With DFT-r2SCAN, we obtain for La$_{2}$Pd$_{3}$GaAs$_{4}$ (space group P$\bar{4}$m2) a size of the Ga NMR quadrupolar coupling C$_{Q}$ of 27.2 MHz and a maximum gallium nuclear quadrupole resonance (NQR) frequency of 13.6 MHz.

Calculations on MgHf$_{2}$Cu$_{6}$ (space group P6/mmm) with DFT-r2SCAN yield a size of the Hf NMR quadrupolar coupling C$_{Q}$ of 296 MHz, a maximum hafnium nuclear quadrupole resonance (NQR) frequency of 63.4 MHz, a Cu-site V$_{zz}$ of 5.91 ×10²¹ V/m², a quadrupole asymmetry parameter for copper of 0.62, a size of the Cu NMR quadrupolar coupling C$_{Q}$ of 31.4 MHz and a maximum copper nuclear quadrupole resonance (NQR) frequency of 16.7 MHz.

Calculations on La$_{2}$ZnSnO$_{6}$ (space group R$\bar{3}$) with DFT-r2SCAN yield a size of the Zn NMR quadrupolar coupling C$_{Q}$ of 4.07 MHz, a maximum zinc nuclear quadrupole resonance (NQR) frequency of 1.22 MHz, a Sn-site V$_{zz}$ of 2.04 ×10²¹ V/m², a quadrupole asymmetry parameter for tin of 0.00, an O-site V$_{zz}$ of 5.21 ×10²¹ V/m² and a quadrupole asymmetry parameter for oxygen of 0.34.

Calculations on BaPd$_{2}$Zn (space group Pmmn) with DFT-r2SCAN yield a size of the Pd NMR quadrupolar coupling C$_{Q}$ of 146 MHz, a maximum palladium nuclear quadrupole resonance (NQR) frequency of 43.8 MHz, a Zn-site V$_{zz}$ of 6.28 ×10²¹ V/m², a quadrupole asymmetry parameter for zinc of 0.16, a size of the Zn NMR quadrupolar coupling C$_{Q}$ of 18.5 MHz and a maximum zinc nuclear quadrupole resonance (NQR) frequency of 5.53 MHz.

Calculations on Ru2Re(NH3)10Cl10 (space group C2/m) with r2SCAN+rVV10 yield a size of the Re NMR quadrupolar coupling C$_{Q}$ of 343 MHz and a maximum rhenium nuclear quadrupole resonance (NQR) frequency of 91.6 MHz.

Calculations on AgCrIO$_{6}$ (space group P$\bar{3}$1c) with DFT-r2SCAN yield a size of the O NMR quadrupolar coupling C$_{Q}$ of 7.93 MHz and a maximum oxygen nuclear quadrupole resonance (NQR) frequency of 2.25 MHz.

With r2SCAN+rVV10, we obtain for Rb$_{4}$OSe (space group Fddd) a size of the O NMR quadrupolar coupling C$_{Q}$ of 2.23 MHz, a maximum oxygen nuclear quadrupole resonance (NQR) frequency of 0.645 MHz, a Se-site V$_{zz}$ of -0.94 ×10²¹ V/m² and a quadrupole asymmetry parameter for selenium of 0.08.

Calculations on Y$_{3}$Zn$_{2}$Al (space group P4/mmm) with DFT-r2SCAN yield a size of the Al NMR quadrupolar coupling C$_{Q}$ of 3.65 MHz and a maximum aluminum nuclear quadrupole resonance (NQR) frequency of 1.10 MHz.

Calculations on (NHXeSF5)(AsF6) (space group P-1) with r2SCAN+rVV10 yield a size of the S NMR quadrupolar coupling C$_{Q}$ of 8.10 MHz and a maximum sulfur nuclear quadrupole resonance (NQR) frequency of 4.06 MHz.

With DFT-r2SCAN, we obtain for SrNi$_{4}$As$_{2}$ (space group R$\bar{3}$m) a size of the As NMR quadrupolar coupling C$_{Q}$ of 52.4 MHz and a maximum arsenic nuclear quadrupole resonance (NQR) frequency of 26.2 MHz.

Calculations on BaMn$_{2}$(P$_{2}$O$_{7}$)$_{2}$ (space group P$\bar{1}$) with r2SCAN+U yield a size of the Mn NMR quadrupolar coupling C$_{Q}$ of 44.6 MHz and a maximum manganese nuclear quadrupole resonance (NQR) frequency of 13.3 MHz.

With DFT-r2SCAN, we obtain for Ti$_{2}$IrPdAl$_{2}$ (space group P$\bar{6}$m2) a size of the Pd NMR quadrupolar coupling C$_{Q}$ of 139 MHz and a maximum palladium nuclear quadrupole resonance (NQR) frequency of 41.7 MHz.

Calculations on ZnGaAl (space group C2/m) with DFT-r2SCAN yield a size of the Ga NMR quadrupolar coupling C$_{Q}$ of 10.6 MHz, a maximum gallium nuclear quadrupole resonance (NQR) frequency of 5.37 MHz, an Al-site V$_{zz}$ of 0.60 ×10²¹ V/m², a quadrupole asymmetry parameter for aluminum of 0.96, a size of the Al NMR quadrupolar coupling C$_{Q}$ of 2.13 MHz and a maximum aluminum nuclear quadrupole resonance (NQR) frequency of 0.567 MHz.

With DFT-r2SCAN, we obtain for Ca$_{2}$IrCu (space group P4/mmm) a size of the Cu NMR quadrupolar coupling C$_{Q}$ of 0.827 MHz and a maximum copper nuclear quadrupole resonance (NQR) frequency of 0.414 MHz.

Calculations on HfZnSi (space group Pnma) with DFT-r2SCAN yield a size of the Zn NMR quadrupolar coupling C$_{Q}$ of 8.52 MHz, a maximum zinc nuclear quadrupole resonance (NQR) frequency of 2.50 MHz, a Si-site V$_{zz}$ of 3.40 ×10²¹ V/m² and a quadrupole asymmetry parameter for silicon of 0.01.

Calculations on Fr$_{4}$CuSb$_{2}$Cl$_{12}$ (space group C2/m) with r2SCAN+rVV10 yield a size of the Sb NMR quadrupolar coupling C$_{Q}$ of 94.3 MHz and a maximum antimony nuclear quadrupole resonance (NQR) frequency of 27.6 MHz.

Calculations on Rb$_{2}$LiBaBr$_{5}$ (space group Cmc2$_{1}$) with r2SCAN+rVV10 yield a size of the Ba NMR quadrupolar coupling C$_{Q}$ of 35.4 MHz and a maximum barium nuclear quadrupole resonance (NQR) frequency of 20.1 MHz.

Calculations on EuPdIn (space group P$\bar{6}$2m) with DFT-r2SCAN yield a size of the In NMR quadrupolar coupling C$_{Q}$ of 8.35 MHz and a maximum indium nuclear quadrupole resonance (NQR) frequency of 1.39 MHz.

Calculations on RbAuH2F8 (space group C2/m) with r2SCAN+rVV10 yield a size of the H NMR quadrupolar coupling C$_{Q}$ of 0.249 MHz and a maximum hydrogen nuclear quadrupole resonance (NQR) frequency of 0.187 MHz.

Calculations on ScVO$_{2}$Br$_{2}$ (space group Pmm2) with r2SCAN+U+rVV10 yield a size of the V NMR quadrupolar coupling C$_{Q}$ of 7.92 MHz and a maximum vanadium nuclear quadrupole resonance (NQR) frequency of 1.64 MHz.

Calculations on CaPt2Al (space group P63/mmc) with DFT-r2SCAN yield a size of the Al NMR quadrupolar coupling C$_{Q}$ of 12.1 MHz and a maximum aluminum nuclear quadrupole resonance (NQR) frequency of 3.62 MHz.

With r2SCAN+rVV10, we obtain for CaPbGeBr$_{6}$ (space group P$\bar{3}$1c) a size of the Br NMR quadrupolar coupling C$_{Q}$ of 136 MHz and a maximum bromine nuclear quadrupole resonance (NQR) frequency of 76.3 MHz.

With DFT-r2SCAN, we obtain for Sr$_{2}$PdSn$_{6}$ (space group P$\bar{3}$m1) a size of the Pd NMR quadrupolar coupling C$_{Q}$ of 41.9 MHz, a maximum palladium nuclear quadrupole resonance (NQR) frequency of 12.6 MHz, a Sn-site V$_{zz}$ of -9.18 ×10²¹ V/m² and a quadrupole asymmetry parameter for tin of 0.83.

Calculations on F$_6$SnTlV (space group #1) with r2SCAN+U yield a size of the V NMR quadrupolar coupling C$_{Q}$ of 10.6 MHz and a maximum vanadium nuclear quadrupole resonance (NQR) frequency of 2.25 MHz.